Simulation summary

* Cl2 Cr2 S1 Se1 (Pmm2, orthorhombic): r2SCAN+rVV10 hole mass within layers 0.41 m_e, hole density of states mass 1.3 m_e, effective density of valence states at 300 K 3.9e+19 per cm³, distance to the next valence band of its spin 0.12 eV, distance to the valence top of the other spin 0.01 eV